AgLaCu in P4/nmm, #129, in the MgLaCu lattice
functional: DFT-r2SCAN
c-axis resistivity scaling figure of merit (ρ_0λ): 27.59 10⁻¹⁶ Ω m²

Na3Pm2BiTe6 in C2/m, #12
functional: r2SCAN+rVV10
energy offset between the first and second valence bands: 0.00 eV

Zr3In in Pm-3m
functional: DFT-r2SCAN
upper limit of the phonon spectrum: 194 cm⁻¹
⟨ω_ph⟩: 137 cm⁻¹
first-moment Debye temperature: 262 K
largest phonon DOS gap: 0 cm⁻¹
ZPE: 25.4 meV atom⁻¹
mass-specific isochoric heat capacity at 298 K: 0.247 J/g·K

ordered Mg0.4Cd0.6Se in I-4m2, #119, native selenium interstitial, in the growth environment that most promotes this defect
functional: r2SCAN+rVV10 with HSE06 band edges
defect formation energy at mid-gap: 1.58 eV

RhAsO4 in I41md
functional: DFT-r2SCAN
remark: may be too low, without LO-TO splitting
upper limit of the phonon spectrum: 852 cm⁻¹

CaMgSe2 in R-3m, #166, aluminum atom occupying a magnesium lattice site
functional: r2SCAN with HSE06 band edges
full width at half maximum of the emission band at 300 K for hole capture at charge 0: 0.38 eV

K28H26O in R3m, #160, neutral potassium monovacancy, potassium-rich environment
functional: r2SCAN+rVV10
formation energy: 0.17 eV

ordered Rb0.5K0.5O in C2/c, #15, +1.5% uniaxial deformation along [001]
functional: DFT-PBEsol
remark: without LO-TO splitting
highest-frequency Γ mode without LO–TO splitting: 844 cm⁻¹

B2CTe in I-42d
functional: DFT-r2SCAN
remark: without LO-TO splitting
highest-frequency Γ mode without LO–TO splitting: 860 cm⁻¹

Cs2KSnSb2 in Ibam, #72
functional: DFT-HSE06
computed E_gap with SO coupling: 0.00 eV

Zr2Nb2Ru in I4/mmm, #139
functional: DFT-r2SCAN
unsigned quadrupole coupling constant (QCC) of Nb: 42.1 MHz
highest NQR transition frequency for Nb: 7.01 MHz
electric field gradient (EFG) V_zz at ruthenium nuclei: -4.51 ×10²¹ V/m²
EFG asymmetry (Ru): 0.00
unsigned quadrupole coupling constant (QCC) of Ru: 50.2 MHz
highest NQR transition frequency for Ru: 15.1 MHz

a-Na2O–SiO2 (20 mol% Na2O, 80 mol% SiO2)
functional: r2SCAN+rVV10
remark: a learned potential made the glass
site-averaged Na Born charge: 1.06 e
site-averaged O Born charge: -1.58 e
site-averaged Si Born charge: 3.03 e

LiBe2BO4 in I-4, #82, (110) surface
functional: DFT-r2SCAN
surface energy σ: 1.43 J m-2

Nb2Fe3Co in P63/mmc, #194
functional: DFT-r2SCAN
shortest Fe–Fe distance: 2.42 Å
minimum iron–cobalt bond distance d_min: 2.43 Å
minimum niobium–iron bond distance d_min: 2.79 Å

CuPtO2 in Pmna, #53, temp. 300 K
functional: DFT-r2SCAN
third- to second-order force ratio F_3/F_2 in percent at classical thermal displacements: 15
Γ_4ph as a percentage of Γ_total for heat-carrying phonons: 13
Wigner coherence term as a percentage of total κ_L: 0.00

Hf2ZrZn in P4/mmm, #123
functional: DFT-r2SCAN
ratio of absorption cross-section to particle volume for a small sphere suspended in water at wavelengths of 400 to 700 nm: 15 μm²/μm³
ratio of absorption cross-section to particle volume for a small sphere suspended in water at wavelengths of 700 to 1350 nm: 4.9 μm²/μm³

FeCoNi6 in Cmcm, #63, +0.5% (010) biaxial strain
functional: PBEsol+DMFT
long-time d-shell moment in the paramagnet (maximum over sites): 2.552 μB
maximum short-time (τ = 0) d-shell moment: 2.768 μB

Mg2Pd5Au2 in C2/m, #12
functional: DFT-r2SCAN
electronic DOS at the Fermi energy: 0.40 per eV per atom

Li2LaBiSe4 in P2/m, #10, antimony atom occupying a selenium lattice site (next to 2 Bi, 1 La and 3 Li), 1 of 16 replaced
functional: DFT-r2SCAN
computed largest energy gap near the Fermi level: 0.851 eV
computed energy of the lowest unoccupied state relative to the highest occupied state: 0.000 eV

Y2Fe2RhIr2B4 in Fmmm, #69
functional: DFT-r2SCAN
ρλ along the worst axis: 17.7 ×10⁻¹⁶ Ω m²

YScZr2 in Amm2
functional: DFT-r2SCAN
electric field gradient (EFG) V_zz at yttrium nuclei: 1.27 ×10²¹ V/m²
EFG asymmetry (Y): 0.79
electric field gradient (EFG) V_zz at scandium nuclei: 1.08 ×10²¹ V/m²
EFG asymmetry (Sc): 0.70
unsigned quadrupole coupling constant (QCC) of Sc: 5.76 MHz
highest NQR transition frequency for Sc: 1.17 MHz

rubidium titanyl phosphate in Pna21, #33, native oxygen interstitial
functional: DFT-HSE06
(2+/3+) defect level above the top of the valence band: 0.23 eV
(2+/3+) defect level below the bottom of the conduction band: 4.56 eV
(+/2+) defect level above the top of the valence band: 1.13 eV
(+/2+) defect level below the bottom of the conduction band: 3.66 eV
(0/+) defect level above the top of the valence band: 1.66 eV
(0/+) defect level below the bottom of the conduction band: 3.13 eV

SnPO4 in P21/c
functional: DFT-r2SCAN
electron effective mass perpendicular to the bc plane: 0.94 mₑ
m_e* along c: 1.5 mₑ
electron effective mass m_e* along the b direction: 6.7 mₑ

SrPdSi3 in I4mm, #107
functional: DFT-r2SCAN
bulk modulus B_0: 93 GPa

Ca3Si2O7 in P21/c, electrons
functional: HSE06 with spin–orbit coupling
S (900 K, doping 1e+18 cm⁻³): -553 μV K⁻¹
S (900 K, doping 1e+19 cm⁻³): -356 μV K⁻¹
S (900 K, doping 1e+20 cm⁻³): -172 μV K⁻¹

Ni3Sb2Se2 in C2/m
functional: DFT-r2SCAN
reflectance at 450 nm: 50 %
reflectance at 550 nm: 57 %
reflectance at 633 nm: 60 %
reflectance at 650 nm: 61 %

YAlS3 in R-3
functional: DFT-r2SCAN
electric field gradient (EFG) V_zz at yttrium nuclei: 0.67 ×10²¹ V/m²
EFG asymmetry (Y): 0.00
electric field gradient (EFG) V_zz at aluminum nuclei: 0.175 ×10²¹ V/m²
EFG asymmetry (Al): 0.00
unsigned quadrupole coupling constant (QCC) of Al: 0.621 MHz
highest NQR transition frequency for Al: 0.186 MHz

VZn2In in P4/mmm, #123
functional: DFT-r2SCAN
ratio of absorption cross-section to particle volume for a small sphere suspended in water at wavelengths of 400 to 700 nm: 11 μm²/μm³
ratio of absorption cross-section to particle volume for a small sphere suspended in water at wavelengths of 700 to 1350 nm: 4.2 μm²/μm³

K2S3O6 in Pnma
functional: DFT-r2SCAN
mass-specific isochoric heat capacity at 298 K: 0.729 J/g·K

LaSiAs2P in P21, #4, temperature: 300
functional: DFT-r2SCAN
κ_L along c at 300 K (r2SCAN-BTE): 2.75 W m⁻¹ K⁻¹

hafnia in Pca21, #29, rhodium atom occupying a hafnium lattice site
functional: DD-RSH-CAM
remark: further charges may be stable
(+/3+) defect level above the top of the valence band: 1.15 eV
(+/3+) defect level below the bottom of the conduction band: 6.03 eV
(0/+) defect level above the top of the valence band: 1.68 eV
(0/+) defect level below the bottom of the conduction band: 5.51 eV
(−/0) defect level above the top of the valence band: 2.23 eV
(−/0) defect level below the bottom of the conduction band: 4.96 eV

ZrPtIn5 in P4/mmm, #123, lead atom occupying an indium lattice site (11-fold site), 1 of 20 replaced
functional: rMS-RPBEl
remark: doubtful: it includes the strain energy of another functional's geometry
substitution energy E_sub: 0.84 eV